First-principles data

formula; space group; functional; result
monoclinic Cs2In2Sb3; P21/c; r2SCAN+rVV10; unit cell volume (Z = 8) 2175 Å³
orthorhombic LiLaSn2; Cmcm; r²SCAN; "unit cell volume 405.1 Å³; number of atoms in the cell 16"
LuScCl3; C2/m; HSEsol; "unit cell volume 460.4 Å³; number of formula units Z 4; volume per atom 23.02 Å³"
monoclinic Pb2Cd2STe3; C2/m; MACE-MPA-0 (machine-learned potential); unit cell volume (16 atoms) 480.0 Å³
alpha-InI3O9; -; GGA-PBEsol; "unit cell volume (Z = 2) 407.9 Å³; volume per atom 15.69 Å³"
monoclinic Na2In2GeSe6; Cc; PBE+D3; "unit cell volume 1233 Å³; number of formula units Z 4"
triclinic Zn6S2Te3Se; P1; GGA-PBEsol; "unit cell volume 285.5 Å³; number of atoms in the cell 12; volume per atom 23.79 Å³"
tetragonal ZrW2B2; I4/mmm; GGA-PBEsol; "unit cell volume 129.2 Å³; number of formula units Z 2"
MgSe; P42/mnm; r²SCAN; unit cell volume (8 atoms) 218.2 Å³
tetragonal Sr2Ca8Mg; P4/mmm; r²SCAN; unit cell volume (11 atoms) 495.0 Å³
cubic Al3InSb4; P-43m; r²SCAN; "unit cell volume (8 atoms) 246.7 Å³; volume per atom 30.84 Å³"
monoclinic K3TaNb2O9; Cm; r²SCAN; "unit cell volume 393.1 Å³; number of formula units Z 2"
Ga3InSb4; P3m1; r²SCAN; "unit cell volume 243.5 Å³; number of atoms in the cell 8"
Na2CdSiSe4; I-42m; r²SCAN; unit cell volume (16 atoms) 446.9 Å³
CaAl2Si2-type BaMg2As2; P-3m1; DFT-LDA; "unit cell volume 128.6 Å³; number of formula units Z 1; volume per atom 25.71 Å³"
cubic krypton; Fm-3m; HSE06+D3; unit cell volume (4 atoms) 219.0 Å³